compound, symmetry, method, remark, lattice constant b [Å]
TlCuO, P21/m, r²SCAN, doubtful, 6.412